Computed values

compound; symmetry; functional; total spin moment per formula unit [μB]
MnCr3O6; Ibca, #73; r2SCAN; 7.0